Simulation summary

In3Rh2Ti3 (P-62m) / PBEsol / cell volume V (Z = 1): 137.7 Å³ / volume per atom: 17.21 Å³
Pb3Sn2Si3 (P3m1) / PBEsol / cell volume V (Z = 1): 244.6 Å³
H5NI2 (Imm2) / rVV10 / cell volume V (16 atoms): 308.7 Å³ / volume per atom: 19.29 Å³
Ni2Y5Sb (I4/mcm) / r2SCAN / cell volume V: 783.7 Å³ / number of formula units Z: 4
Cr3Mn3Te8 (R-3m) / r2SCAN+rVV10 / cell volume V (hexagonal axes): 1142 Å³ / number of atoms in the cell: 42
SrPbHfTiO6 (Pmm2) / PBEsol / cell volume V: 131.4 Å³ / number of formula units Z: 1
BaCd2Zn2Se4S (P-4m2) / r2SCAN+rVV10 / cell volume V: 255.5 Å³ / number of atoms in the cell: 10 / volume per atom: 25.55 Å³
Pd4PtCo4Fe3 (Pmm2) / EAM (force field) / cell volume V (12 atoms): 154.4 Å³
NiCoAg10 (I4/mmm) / r2SCAN / cell volume V: 390.0 Å³ / number of formula units Z: 2
Th2S3-type Ti2O3 / r2SCAN+U / cell volume V (Z = 4): 184.8 Å³ / volume per atom: 9.240 Å³
Rb6OPo2 (P-3m1) / PET-MAD-S 1.6 (machine-learned potential) / cell volume V: 346.9 Å³ / number of formula units Z: 1
ZnAgSr2 (P4/mmm) / r2SCAN / cell volume V (4 atoms): 118.3 Å³ / volume per atom: 29.57 Å³